First-principles data

formula & symmetry & method & result \\
\hline
Mn$_2$CoB$_2$ & No. 65 & r2SCAN + SOC & magnetic anisotropy energy density 1.13 MJ/m³; E$_{MAE}$ 0.11 meV per magnetic atom; magnetic anisotropy field H$_K$ 1.6 T; magnetic hardness parameter κ 0.68; theoretical (BH)_max 617 kJ/m³; spin-only magnetisation 1.76 T \\
BaMn$_2$Ti$_2$O$_7$ & No. 44 & r2SCAN + SOC & magnetic anisotropy energy density 0.13 MJ/m³; E$_{MAE}$ 0.066 meV per magnetic atom \\
Y2MnRu3 & R-3m & r2SCAN + SOC & magnetic anisotropy energy density -2.18 MJ/m³; E$_{MAE}$ -1.5 meV per magnetic atom; spin-only magnetisation 0.28 T \\
Y$_6$CrTe$_2$ & No. 189 & r2SCAN + SOC & magnetic anisotropy energy density -0.13 MJ/m³ \\
MnNi$_2$Pd & No. 123 & r2SCAN + SOC & magnetic anisotropy energy density -0.35 MJ/m³; E$_{MAE}$ -0.036 meV per magnetic atom; spin-only magnetisation 1.28 T \\
KTlRhF$_6$ & No. 149 & r2SCAN + SOC & magnetic anisotropy energy density -0.59 MJ/m³; E$_{MAE}$ -0.60 meV per magnetic atom \\
AgCr$_2$S$_4$ & No. 10 & r2SCAN + SOC & magnetic anisotropy energy density 0.067 MJ/m³; E$_{MAE}$ 0.027 meV per magnetic atom; magnetic anisotropy field H$_K$ 0.36 T; magnetic hardness parameter κ 0.63; theoretical (BH)_max 42 kJ/m³; spin-only magnetisation 0.46 T \\
ZnMnTe2 & R3m & r2SCAN + SOC & magnetic anisotropy energy density 0.093 MJ/m³; E$_{MAE}$ 0.069 meV per magnetic atom \\